DFT results

We ran r2SCAN+rVV10 on AuScP2Se6 (space group P-31c) and found that its unit cell volume is 482.0 Å³ and its number of atoms in the cell is 20.